First-principles data

Within r2SCAN, rhombohedral Co<sub>2</sub>Ni<sub>3</sub> [No. 166] is found to have an energy above the ground-state hull of 26 meV per atom, a cohesive energy of 4.68 eV/atom, a DOS at E<sub>F</sub> of 0.97 per eV per atom, a bare electronic specific heat coefficient γ of 11.45 mJ/(mol K²) and a density ρ of 9.22 g/cc. In experiments on Co0.4Ni0.6 (alloy, Fm-3m), the density is 9 g/cm³ (film, electrodeposited).